First-principles data

We ran r²SCAN on Cr5Sb4 (I4/m, no. 87) and found that its convex hull distance ΔE_hull is 124 meV atom⁻¹, its crystal binding energy relative to isolated atoms is 3.08 eV/atom, its DOS at EF is 0.50 per eV per atom, its unrenormalized Sommerfeld coefficient γ0 is 10.62 mJ/(mol K²), its theoretical density is 6.61 g/cm3 and its formation energy with SOC is -0.008 eV/atom. We ran r²SCAN on BaPt2Si (Pnma, no. 62) and found that its convex hull distance ΔE_hull is 25 meV atom⁻¹, its crystal binding energy relative to isolated atoms is 5.50 eV/atom, its DOS at EF is 0.27 per eV per atom, its unrenormalized Sommerfeld coefficient γ0 is 2.56 mJ/(mol K²), its theoretical density is 10.19 g/cm3 and its formation energy with SOC is -0.942 eV/atom.